First-principles data

We ran r2SCAN on GaAl2BN4 (space group I-4) (-2% biaxial strain in the (001) plane) and found that its calculated minimum vertical band gap is 3.813 eV.